mBEEF predicts that ordered SnSe₁.₂₅S₀.₇₅ in Cm has an energy relative to the composition-weighted average of SnS₂ and SnSe₂ in their Fd3̄m forms of 4.596 meV/atom.

HSE06 gives the (100) surface of orthorhombic Y2Mo3O12 in Pbcn (ending in O over O and MoO, from the bulk band edges) a surface ionization potential of 9.17 eV.